DFT results

Formula & Space group & Method & Energy above the convex hull [meV atom⁻¹] & Cohesive energy per atom [eV/atom] & ρ_calc [g/cm3] & Formation energy E_f calculated with spin–orbit coupling (SOC) [eV/atom] \\
\hline
ordered Cs0.5K0.5Au2P & #119 & r²SCAN+rVV10 & 49 & 3.39 & 6.82 & -0.378 \\